First-principles data

Task: estimate the r²SCAN+SOC result for free carriers (electrons) in Sr2SnS3 (space group Immm, #71).
Answer: highest power factor normalised by the relaxation time at 300 K with a Seebeck coefficient of magnitude no less than 100 microvolts per K 27 ×10¹⁰ W/(m K² s)

Q: What does HSE06+SOC give for p-type conduction in CuHg2BS4 (space group I-4, #82)?
A: The highest power factor normalised by the relaxation time at 300 K with a Seebeck coefficient of magnitude no less than 100 microvolts per K is 26 ×10¹⁰ W/(m K² s).

Q: What does HSE06+SOC give for holes in BiInSeS2 (space group P21/m)?
A: The highest power factor normalised by the relaxation time at 300 K is 29 ×10¹⁰ W/(m K² s), the highest power factor normalised by the relaxation time at 600 K is 46 ×10¹⁰ W/(m K² s) and the highest power factor normalised by the relaxation time at 900 K is 60 ×10¹⁰ W/(m K² s).

Q: What does r²SCAN+SOC give for free carriers (electrons) in RuP3 (space group P-1, #2) (remark: The undoped crystal's own electrons and holes change the coefficient by 10 μV/K or more up to 10¹⁸ per cm³ at 900 K, and the second set's often at heavier doping and lower temperature too. Those values hang on the gap, and on giving electrons and holes the same relaxation time. r2SCAN usually makes a gap too narrow. HSE06 gives these bands a gap of 1.91 eV)?
A: The highest power factor normalised by the relaxation time at 300 K is 9.1 ×10¹⁰ W/(m K² s), the highest power factor normalised by the relaxation time at 600 K is 22 ×10¹⁰ W/(m K² s) and the highest power factor normalised by the relaxation time at 900 K is 28 ×10¹⁰ W/(m K² s).

Task: estimate the HSE06+SOC result for electrons in AgZn2AlTe4 (space group I-42m).
Answer: highest power factor normalised by the relaxation time at 300 K with a Seebeck coefficient of magnitude no less than 100 microvolts per K 1.4 ×10¹⁰ W/(m K² s) and highest power factor normalised by the relaxation time at 600 K with a Seebeck coefficient of magnitude no less than 100 microvolts per K 5.9 ×10¹⁰ W/(m K² s)

Task: estimate the r²SCAN+SOC result for free carriers (electrons) in BaZnV2O7 (space group P2_1/c, #14) (remark: The electrons are so heavy that they may hop rather than move in bands, which the calculation assumes).
Answer: highest power factor normalised by the relaxation time at 300 K 10 ×10¹⁰ W/(m K² s), highest power factor normalised by the relaxation time at 600 K 11 ×10¹⁰ W/(m K² s) and highest power factor normalised by the relaxation time at 900 K 9.6 ×10¹⁰ W/(m K² s)

Q: What does r²SCAN+SOC give for p-type conduction in InSbTe3 (space group P2_1/m, #11) (remark: The undoped crystal's own electrons and holes change the coefficient by 10 μV/K or more up to 10²⁰ per cm³ at 300 K, up to 10²¹ at 600 K and up to 10²¹ at 900 K, and the second set's often at heavier doping and lower temperature too. Those values, of which some even have their sign reversed, hang on the overlap, and on giving electrons and holes the same relaxation time. r2SCAN can close a real gap. HSE06 gives these bands no gap)?
A: The highest power factor normalised by the relaxation time at 300 K is 9.2 ×10¹⁰ W/(m K² s), the highest power factor normalised by the relaxation time at 600 K is 16 ×10¹⁰ W/(m K² s) and the highest power factor normalised by the relaxation time at 900 K is 16 ×10¹⁰ W/(m K² s).

Task: estimate the r²SCAN+SOC result for p-type conduction in Cu3SbS4 (space group Pmn2_1, #31) (remark: The undoped crystal's own electrons and holes change the coefficient by 10 μV/K or more up to 10²⁰ per cm³ at 300 K, up to 10²⁰ at 600 K and up to 10²¹ at 900 K, and the second set's often at heavier doping and lower temperature too. Those values, of which some even have their sign reversed, hang on the gap, and on giving electrons and holes the same relaxation time. r2SCAN usually makes a gap too narrow. HSE06 gives these bands a gap of 0.49 eV).
Answer: highest power factor normalised by the relaxation time at 300 K with a Seebeck coefficient of magnitude no less than 100 microvolts per K 8.6 ×10¹⁰ W/(m K² s)

Q: What does r²SCAN+SOC give for free carriers (electrons) in Sr2ZrO4 (space group Pbam, #55)?
A: The highest power factor normalised by the relaxation time at 300 K is 4.0 ×10¹⁰ W/(m K² s), the highest power factor normalised by the relaxation time at 600 K is 11 ×10¹⁰ W/(m K² s) and the highest power factor normalised by the relaxation time at 900 K is 20 ×10¹⁰ W/(m K² s).

Task: estimate the r²SCAN+SOC result for electrons in HgCd2O3 (space group Imm2) (remark: The undoped crystal's own electrons and holes change the coefficient by 10 μV/K or more up to 10¹⁹ per cm³ at 300 K, up to 10¹⁹ at 600 K and up to 10²⁰ at 900 K, and the second set's often at heavier doping and lower temperature too. Those values hang on the gap, and on giving electrons and holes the same relaxation time. r2SCAN usually makes a gap too narrow. HSE06 gives these bands a gap of 0.29 eV).
Answer: highest power factor normalised by the relaxation time at 300 K 2.5 ×10¹⁰ W/(m K² s), highest power factor normalised by the relaxation time at 600 K 5.1 ×10¹⁰ W/(m K² s) and highest power factor normalised by the relaxation time at 900 K 9.1 ×10¹⁰ W/(m K² s)

Task: estimate the HSE06+SOC result for p-type conduction in BaTeS3 (space group Pnma, #62).
Answer: highest power factor normalised by the relaxation time at 300 K 13 ×10¹⁰ W/(m K² s), highest power factor normalised by the relaxation time at 600 K 26 ×10¹⁰ W/(m K² s) and highest power factor normalised by the relaxation time at 900 K 34 ×10¹⁰ W/(m K² s)

Task: estimate the HSE06+SOC result for p-type conduction in CuPt-ordered GaAs0.5P0.5 (space group R3m, #160).
Answer: highest power factor normalised by the relaxation time at 300 K with a Seebeck coefficient of magnitude no less than 100 microvolts per K 6.1 ×10¹⁰ W/(m K² s) and highest power factor normalised by the relaxation time at 600 K with a Seebeck coefficient of magnitude no less than 100 microvolts per K 27 ×10¹⁰ W/(m K² s)